First-principles data

## pyrochlore La2Ti2O7 [Fd-3m]
GGA-PBEsol results
volume of the conventional unit cell (88 atoms): 1116 Å³

## TiCrP [P-62m, No. 189]
r²SCAN results
volume of the conventional unit cell: 113.9 Å³
number of formula units Z: 3

## GaAlAs2 [P-4m2, No. 115]
GGA-PBEsol results
volume of the conventional unit cell: 182.5 Å³
number of formula units Z: 2
volume per atom: 22.81 Å³

## Y2Ga7 [P-3m1, No. 164]
r²SCAN results
volume of the conventional unit cell: 170.0 Å³
number of atoms in the cell: 9
volume per atom: 18.89 Å³

## Ba2FeInO5 [Imma, No. 74]
r²SCAN+U results
volume of the conventional unit cell (36 atoms): 572.0 Å³

## W2TcAsSe5 [Cm, No. 8]
optB86b-vdW results
volume of the conventional unit cell: 364.0 Å³
number of atoms in the cell: 18

## K2DyNpO6 [Fm-3m, No. 225]
r²SCAN results
volume of the conventional unit cell: 618.0 Å³
number of formula units Z: 4

## Co2NiPt2 [R3m, No. 160]
HSE12 results
volume of the conventional unit cell (hexagonal axes, 15 atoms): 205.0 Å³

## MgZn4Se5 [I-4m2]
GGA-PBEsol results
volume of the conventional unit cell: 461.5 Å³
number of atoms in the cell: 20
volume per atom: 23.08 Å³

## Sn3Pb5O12 [P1, No. 1]
GGA-PBEsol results
volume of the conventional unit cell (20 atoms): 294.6 Å³

## Y4Pt7Al6 [Im-3m, No. 229]
GGA-PBE results
volume of the conventional unit cell (Z = 2): 619.1 Å³

## MgMn2S4 [Fd-3m, No. 227]
PET-OMat-S (machine-learned potential) results
volume of the conventional unit cell: 1093 Å³
number of formula units Z: 8